{"formula": "SrZnCl4", "sg": "I4_1/a, No. 88", "xc": "r2SCAN+rVV10", "vibrational Helmholtz energy A_vib at 50 K [meV atom⁻¹]": 28, "vibrational Helmholtz energy A_vib at 100 K [meV atom⁻¹]": 23, "vibrational Helmholtz energy A_vib at 200 K [meV atom⁻¹]": 1, "vibrational Helmholtz energy A_vib at 298 K [meV atom⁻¹]": -32, "vibrational Helmholtz energy A_vib at 600 K [meV atom⁻¹]": -176, "vibrational Helmholtz energy A_vib at 1000 K [meV atom⁻¹]": -427}
{"formula": "K2HgSnSe4", "sg": "I-42m, No. 121", "xc": "r2SCAN+rVV10", "vibrational Helmholtz energy A_vib at 50 K [meV atom⁻¹]": 20, "vibrational Helmholtz energy A_vib at 100 K [meV atom⁻¹]": 13, "vibrational Helmholtz energy A_vib at 200 K [meV atom⁻¹]": -16, "vibrational Helmholtz energy A_vib at 298 K [meV atom⁻¹]": -56, "vibrational Helmholtz energy A_vib at 600 K [meV atom⁻¹]": -223, "vibrational Helmholtz energy A_vib at 1000 K [meV atom⁻¹]": -504}
{"formula": "CsCl-type LiAg", "xc": "DFT-r2SCAN", "vibrational Helmholtz energy A_vib at 50 K [meV atom⁻¹]": 36, "vibrational Helmholtz energy A_vib at 100 K [meV atom⁻¹]": 30, "vibrational Helmholtz energy A_vib at 200 K [meV atom⁻¹]": 8, "vibrational Helmholtz energy A_vib at 298 K [meV atom⁻¹]": -23, "vibrational Helmholtz energy A_vib at 600 K [meV atom⁻¹]": -162, "vibrational Helmholtz energy A_vib at 1000 K [meV atom⁻¹]": -404}
{"formula": "MnTa2Se4", "sg": "C2/m, No. 12", "xc": "DFT-r2SCAN", "vibrational Helmholtz energy A_vib at 50 K [meV atom⁻¹]": 28, "vibrational Helmholtz energy A_vib at 100 K [meV atom⁻¹]": 24, "vibrational Helmholtz energy A_vib at 200 K [meV atom⁻¹]": 4, "vibrational Helmholtz energy A_vib at 298 K [meV atom⁻¹]": -27, "vibrational Helmholtz energy A_vib at 600 K [meV atom⁻¹]": -165, "vibrational Helmholtz energy A_vib at 1000 K [meV atom⁻¹]": -409}
{"formula": "pyrite-type OsSe2", "xc": "DFT-r2SCAN", "vibrational Helmholtz energy A_vib at 50 K [meV atom⁻¹]": 37, "vibrational Helmholtz energy A_vib at 100 K [meV atom⁻¹]": 35, "vibrational Helmholtz energy A_vib at 200 K [meV atom⁻¹]": 20, "vibrational Helmholtz energy A_vib at 298 K [meV atom⁻¹]": -4, "vibrational Helmholtz energy A_vib at 600 K [meV atom⁻¹]": -121, "vibrational Helmholtz energy A_vib at 1000 K [meV atom⁻¹]": -336}
{"formula": "GaRuO4", "sg": "P2_1/c, No. 14", "xc": "DFT-r2SCAN", "vibrational Helmholtz energy A_vib at 50 K [meV atom⁻¹]": 73, "vibrational Helmholtz energy A_vib at 100 K [meV atom⁻¹]": 72, "vibrational Helmholtz energy A_vib at 200 K [meV atom⁻¹]": 65, "vibrational Helmholtz energy A_vib at 298 K [meV atom⁻¹]": 52, "vibrational Helmholtz energy A_vib at 600 K [meV atom⁻¹]": -24, "vibrational Helmholtz energy A_vib at 1000 K [meV atom⁻¹]": -179}
{"formula": "Li2W2O7", "sg": "P-1", "xc": "DFT-r2SCAN", "vibrational Helmholtz energy A_vib at 50 K [meV atom⁻¹]": 75, "vibrational Helmholtz energy A_vib at 100 K [meV atom⁻¹]": 74, "vibrational Helmholtz energy A_vib at 200 K [meV atom⁻¹]": 65, "vibrational Helmholtz energy A_vib at 298 K [meV atom⁻¹]": 50, "vibrational Helmholtz energy A_vib at 600 K [meV atom⁻¹]": -32, "vibrational Helmholtz energy A_vib at 1000 K [meV atom⁻¹]": -195}
{"formula": "CaNbO4", "sg": "P-1, No. 2", "xc": "DFT-r2SCAN", "vibrational Helmholtz energy A_vib at 50 K [meV atom⁻¹]": 69, "vibrational Helmholtz energy A_vib at 100 K [meV atom⁻¹]": 68, "vibrational Helmholtz energy A_vib at 200 K [meV atom⁻¹]": 59, "vibrational Helmholtz energy A_vib at 298 K [meV atom⁻¹]": 43, "vibrational Helmholtz energy A_vib at 600 K [meV atom⁻¹]": -42, "vibrational Helmholtz energy A_vib at 1000 K [meV atom⁻¹]": -209}
{"formula": "Cs4Au6S5", "sg": "P31m, No. 157", "xc": "r2SCAN+rVV10", "vibrational Helmholtz energy A_vib at 50 K [meV atom⁻¹]": 22, "vibrational Helmholtz energy A_vib at 100 K [meV atom⁻¹]": 12, "vibrational Helmholtz energy A_vib at 200 K [meV atom⁻¹]": -20, "vibrational Helmholtz energy A_vib at 298 K [meV atom⁻¹]": -64, "vibrational Helmholtz energy A_vib at 600 K [meV atom⁻¹]": -241, "vibrational Helmholtz energy A_vib at 1000 K [meV atom⁻¹]": -535}
{"formula": "CaAlGeF", "sg": "P4/nmm, No. 129", "xc": "DFT-r2SCAN", "vibrational Helmholtz energy A_vib at 50 K [meV atom⁻¹]": 39, "vibrational Helmholtz energy A_vib at 100 K [meV atom⁻¹]": 37, "vibrational Helmholtz energy A_vib at 200 K [meV atom⁻¹]": 22, "vibrational Helmholtz energy A_vib at 298 K [meV atom⁻¹]": -2, "vibrational Helmholtz energy A_vib at 600 K [meV atom⁻¹]": -118, "vibrational Helmholtz energy A_vib at 1000 K [meV atom⁻¹]": -331}
{"formula": "Zn2NI", "sg": "Pnma, No. 62", "xc": "DFT-r2SCAN", "vibrational Helmholtz energy A_vib at 50 K [meV atom⁻¹]": 43, "vibrational Helmholtz energy A_vib at 100 K [meV atom⁻¹]": 37, "vibrational Helmholtz energy A_vib at 200 K [meV atom⁻¹]": 14, "vibrational Helmholtz energy A_vib at 298 K [meV atom⁻¹]": -18, "vibrational Helmholtz energy A_vib at 600 K [meV atom⁻¹]": -157, "vibrational Helmholtz energy A_vib at 1000 K [meV atom⁻¹]": -398}
{"formula": "Cu2CdSiSeS3", "sg": "Cm", "xc": "DFT-r2SCAN", "vibrational Helmholtz energy A_vib at 50 K [meV atom⁻¹]": 38, "vibrational Helmholtz energy A_vib at 100 K [meV atom⁻¹]": 34, "vibrational Helmholtz energy A_vib at 200 K [meV atom⁻¹]": 16, "vibrational Helmholtz energy A_vib at 298 K [meV atom⁻¹]": -12, "vibrational Helmholtz energy A_vib at 600 K [meV atom⁻¹]": -140, "vibrational Helmholtz energy A_vib at 1000 K [meV atom⁻¹]": -368}